Calculated properties

We ran r²SCAN+rVV10 on Ca(BC4N4)2·3H2O (P-1) and found that its effective density of states at the valence band edge at 300 K is 1.8e+21 per cm³ and its splitting of the top two valence bands is 0.01 eV.